First-principles data

Li1 Mg1 Ni1 Zn3 in #156, (0001) facet / DFT-r2SCAN (remark: on the Mg side of (0001), next to Mg and Ni) / ΔE‡_diss from H2(g) (r²SCAN) 0.41 eV / EFS(H2 dissociation, adjacent fragments, r²SCAN) -0.32 eV / r²SCAN transition state energy for dissociative chemisorption of H2 0.41 eV
Hf2 N2 Ni1 in #139, (110) facet / DFT-r2SCAN (remark: on (110), next to Hf) / ΔE‡_diss from H2(g) (r²SCAN) 0.021 eV / r2SCAN activation energy for dissociation of adsorbed H2 0.23 eV / r²SCAN transition state energy for dissociative chemisorption of H2 0.02 eV
Ba3Cu2O6 in I4/mmm, (001) surface / DFT-r2SCAN (remark: on (001), nearest to Ba and O) / ΔE‡_diss from H2(g) (r²SCAN) 0.198 eV / r²SCAN transition state energy for dissociative chemisorption of H2 0.20 eV
Ga8 Pd3 Tm3 in #71, (001) facet / DFT-r2SCAN (remark: on (001), nearest to Ga and Tm) / ΔE‡_diss from H2(g) (r²SCAN) 0.08 eV / r2SCAN activation energy for dissociation of adsorbed H2 0.30 eV / r²SCAN transition state energy for dissociative chemisorption of H2 0.08 eV